At the r2SCAN+rVV10 level, Rb2TaNiS4 (Fddd) shows an electric field gradient V_zz at Rb of 1.89 ×10²¹ V/m², a η_Q(Rb) of 0.78, a Rb NQCC (absolute value) of 6.09 MHz, a frequency of the uppermost Rb NQR line of 3.34 MHz, an electric field gradient V_zz at Ni of -18.1 ×10²¹ V/m² and a η_Q(Ni) of 0.16.
According to r²SCAN, K2P2O5F2 (C2/c) has an electric field gradient V_zz at F of 16.9 ×10²¹ V/m² and a η_Q(F) of 0.09.
According to r2SCAN+rVV10, In6SnBr8 (No. 148) has an electric field gradient V_zz at In of -3.61 ×10²¹ V/m², a η_Q(In) of 0.88, an In NQCC (absolute value) of 67.3 MHz, a frequency of the uppermost In NQR line of 10.5 MHz, an electric field gradient V_zz at Sn of 1.12 ×10²¹ V/m² and a η_Q(Sn) of 0.00.
At the r²SCAN level, BaH2P2O6·2H2O (No. 20) shows an electric field gradient V_zz at Ba of -3.79 ×10²¹ V/m², a η_Q(Ba) of 0.73, a Ba NQCC (absolute value) of 21.6 MHz, a frequency of the uppermost Ba NQR line of 11.7 MHz, an electric field gradient V_zz at P of 3.32 ×10²¹ V/m² and a η_Q(P) of 0.18.
At the r²SCAN level, NiRhIr2 (No. 25) shows an electric field gradient V_zz at Ni of -2.60 ×10²¹ V/m², a η_Q(Ni) of 0.64, a Ni NQCC (absolute value) of 10.2 MHz, a frequency of the uppermost Ni NQR line of 5.42 MHz and an electric field gradient V_zz at Rh of -1.04 ×10²¹ V/m².
According to r²SCAN, Ti2Cr4Ga3C3 (C2/c) has an electric field gradient V_zz at Ti of -0.28 ×10²¹ V/m², a η_Q(Ti) of 0.43, a Ti NQCC (absolute value) of 1.66 MHz and a frequency of the uppermost Ti NQR line of 0.350 MHz.
At the r²SCAN level, ScAu8Zn4 (No. 139) shows an electric field gradient V_zz at Sc of 3.18 ×10²¹ V/m², a η_Q(Sc) of 0.00, a Sc NQCC (absolute value) of 16.9 MHz, a frequency of the uppermost Sc NQR line of 3.63 MHz, an electric field gradient V_zz at Zn of 2.73 ×10²¹ V/m² and a η_Q(Zn) of 0.44.
According to r²SCAN, Ba4Nb2WO12 (No. 160) has an electric field gradient V_zz at W of 14.0 ×10²¹ V/m² and a η_Q(W) of 0.00.
At the r²SCAN level, CaPO3 (No. 14) shows an electric field gradient V_zz at Ca of 1.96 ×10²¹ V/m², a η_Q(Ca) of 0.66, a Ca NQCC (absolute value) of 1.94 MHz, a frequency of the uppermost Ca NQR line of 0.396 MHz, an electric field gradient V_zz at P of 1.49 ×10²¹ V/m² and a η_Q(P) of 0.36.
At the r²SCAN level, calcium indium sulfide (CaIn2S4) (No. 91) shows an electric field gradient V_zz at Ca of -0.54 ×10²¹ V/m², a η_Q(Ca) of 0.91, a Ca NQCC (absolute value) of 0.534 MHz and a frequency of the uppermost Ca NQR line of 0.104 MHz.
At the r2SCAN+rVV10 level, C7H11Cl3O (No. 2) shows an electric field gradient V_zz at O of -18.1 ×10²¹ V/m², a η_Q(O) of 0.28, an O NQCC (absolute value) of 11.2 MHz and a frequency of the uppermost O NQR line of 3.31 MHz.
According to r²SCAN, MgRhGa (No. 189) has an electric field gradient V_zz at Mg of 0.92 ×10²¹ V/m², a η_Q(Mg) of 0.02, a Mg NQCC (absolute value) of 4.41 MHz, a frequency of the uppermost Mg NQR line of 1.32 MHz, an electric field gradient V_zz at Ga of -2.98 ×10²¹ V/m² and a η_Q(Ga) of 0.55.
At the r²SCAN level, BaCaCu2Zn2 (No. 164) shows an electric field gradient V_zz at Ba of -10.9 ×10²¹ V/m², a η_Q(Ba) of 0.00, a Ba NQCC (absolute value) of 62.4 MHz, a frequency of the uppermost Ba NQR line of 31.2 MHz, an electric field gradient V_zz at Ca of 0.18 ×10²¹ V/m² and a η_Q(Ca) of 0.00.
According to r2SCAN+rVV10, RuHBr4 (No. 15) has an electric field gradient V_zz at Ru of -17.3 ×10²¹ V/m², a η_Q(Ru) of 0.04, a Ru NQCC (absolute value) of 192 MHz, a frequency of the uppermost Ru NQR line of 57.6 MHz, an electric field gradient V_zz at H of 0.44 ×10²¹ V/m² and a η_Q(H) of 0.04.
At the r2SCAN+U level, PbFe3(PO4)(SO4)(OH)6 (R3m) shows an electric field gradient V_zz at S of -1.35 ×10²¹ V/m², a η_Q(S) of 0.06, a S NQCC (absolute value) of 2.27 MHz and a frequency of the uppermost S NQR line of 1.14 MHz.
According to r²SCAN, ordered SrGa0.75Al0.25 (No. 25) has an electric field gradient V_zz at Al of -1.33 ×10²¹ V/m², a η_Q(Al) of 0.16, an Al NQCC (absolute value) of 4.73 MHz and a frequency of the uppermost Al NQR line of 1.41 MHz.